DFT results

Compound  Symmetry  Theory  Energy relative to the octahedral (1T) structure [meV/atom]
hafnium disulfide  #166  PET-MAD-S 1.6+D3(BJ) (machine-learned potential)  4.16